* Hf7Te8 in P4mm: r²SCAN+D4 conventional cell volume (15 atoms) 406.1 Å³
* InGaO3 II: DFT-PBEsol unit-cell volume (Z = 2) 115.8 Å³, volume per atom 11.58 Å³
* V3Co2SiO in Fd-3m, #227: DFT-r2SCAN conventional cell volume (Z = 16) 1208 Å³, volume per atom 10.79 Å³
* Zr2Tc in Cmcm, #63: DFT-r2SCAN volume of the conventional unit cell 235.1 Å³, number of formula units Z 4
* Ru2RhNiAl4 in Pmm2, #25: DFT-HSE06 unit cell volume (Z = 1) 102.5 Å³
* Ga5AlP6 in Pm, #6: DFT-PBE unit cell volume (Z = 1) 250.2 Å³, volume per atom 20.85 Å³
* Sc2CoGa in P4/mmm: DFT-r2SCAN volume of the conventional unit cell (4 atoms) 69.08 Å³
* LiAuBi in F-43m, #216: DFT-r2SCAN conventional cell volume (12 atoms) 278.8 Å³
* A-type terbium sesquioxide: DFT-PBEsol volume of the conventional unit cell (5 atoms) 66.94 Å³
* SrZnCo(PO4)2 in P-1: r²SCAN+U volume of the conventional unit cell (26 atoms) 309.1 Å³, volume per atom 11.89 Å³
* HfZrMoN2 in Cm, #8: MACE-MPA-0 (machine-learned potential) cell volume (20 atoms) 263.9 Å³, volume per atom 13.19 Å³
* YSc5N6 in C2/m: DFT (LDA) cell volume 273.4 Å³, number of atoms in the cell 24, volume per atom 11.39 Å³
* SnPbSeS in P4/mmm, #123: SevenNet-l3i5 (machine-learned potential) volume of the unit cell 109.4 Å³, number of atoms in the cell 4
* TiPt5Si in I4/mmm, #139: DFT-r2SCAN cell volume 426.2 Å³, number of formula units Z 4, volume per atom 15.22 Å³
* CrHfO5 in R-3m, #166: r²SCAN+rVV10 unit cell volume (hexagonal axes, Z = 6) 617.4 Å³, volume per atom 14.70 Å³
* NaBiCo2F8 in Cmmm: r²SCAN+U cell volume V 334.1 Å³, number of formula units Z 2, volume per atom 13.92 Å³